With r2SCAN+rVV10, we obtain for Ba4OCl6 (P6_3mc, no. 186) an ε(0) of 8. Calculations on elpasolite Rb2KGaF6 (Fm-3m, no. 225) with hybrid DFT (HSE06) yield a computed minimum direct band gap of 8.59 eV. Calculations on BaCdSbH (P4/nmm, no. 129) with r2SCAN+rVV10, harmonic yield a highest phonon frequency calculated with r2SCAN of 878 cm-1, a most negative vibrational frequency with the r2SCAN meta-GGA (0 if all frequencies are real) of 0 cm-1, a frequency of the lowest-lying optic mode at the Brillouin-zone centre (r²SCAN, imaginary taken as negative) of 49 cm-1, a centroid of the Ba-projected phonon DOS calculated with r2SCAN of 84 cm-1, an RMS displacement of Ba along one axis at 0 K (r2SCAN) of 0.0414 Å and a mean force constant of Ba (r2SCAN) of 69 N/m. With rev-vdW-DF2, we obtain for AuBrF (Ibam, no. 72) a ρ_calc of 7.35 g cm⁻³ and an energy relative to competing phases of 22 meV/atom. With DFT (r2SCAN), we obtain for TlSbF6 (R-3, no. 148) a ρ_calc of 5.66 g cm⁻³, an energy relative to competing phases of -169 meV/atom and an atomization energy per atom of 3.71 eV/atom. With Pollmann-Büttner model on r2SCAN+rVV10, with the ions' screening, we obtain for 6R-PbI2 a direct excitonic binding energy corrected for screening by lattice polarization of 0.0640 eV and a direct exciton radius including ionic screening of 11.5 Å. With DFT (r2SCAN), we obtain for α-ZrNI (Pmmn, no. 59) (remark: or more) an effective electron mass m_n* in the direction of largest mass of 50 m₀. Calculations on ZnIn2Se4 (I-4) with r2SCAN+rVV10 yield a frequency of the softest optical mode at the Brillouin-zone center of 67 cm-1 and a highest zone-centre phonon wavenumber with the longitudinal-optical (LO) correction of 239 cm-1. Calculations on Pb2WO5 (Cc, no. 9) with DFT (r2SCAN) yield a cell volume per atom of 15 Å³/atom. Calculations on orthorhombic LuF3 with r2SCAN+rVV10 yield a net spin moment of 0.0 μ_B/atom. Calculations on KBa4Bi3O (I4/mcm) (temperature: 300) with Boltzmann equation in PET-MAD, on a structure that the potential relaxed and DFT didn't yield a coherence (tunnelling) conductivity normalised to total κ_L at 300 K (BTE, MLIP force constants) of 8 %, a 4ph share of the total scattering rate of heat-carrying phonons at 300 K (phonon BTE with an ML potential) of 17 % and a phonon MFP at 50% of cumulative κ_L at 300 K from the Boltzmann transport equation with an MLIP of 25.3 nm. Calculations on KLaPt2O6 (P312, no. 149) with r2SCAN+rVV10 yield a computed minimum direct band gap of 1.69 eV. Calculations on RbTl2TaSe4 (I-42m) with r2SCAN+rVV10 yield a cell volume per atom of 32 Å³/atom. Calculations on BaSrNBr (R3m, no. 160) (uniaxially strained by -1.2% along [0001]) with PET-MAD-S 1.6 (machine-learned potential) yield a cell volume per atom of 27 Å³/atom. With HSE06@PBE, we obtain for a (100) film of HfO2 (about 10 Å thick) a computed band-gap energy of 6.1 eV. Calculations on ordered In0.5Ga0.5N (P3m1, no. 156) with PET-MAD-S 1.6 (machine-learned potential) yield a cell volume per atom of 13 Å³/atom.